{"formula": "Fm-3m KF(100) on R-3m NaLuS2(10-14)", "xc": "r²SCAN+rVV10", "ideal work of separation [J m⁻²]": 0.463, "minimum distance across the interface d_min [angstrom]": 2.10, "interfacial dipole [eV]": -2.50}
{"formula": "Fm-3m NiO(100) on I41/a BaMoO4(001)", "xc": "r²SCAN+rVV10", "ideal work of separation [J m⁻²]": 0.80, "minimum distance across the interface d_min [angstrom]": 2.16, "interfacial dipole [eV]": 0.30}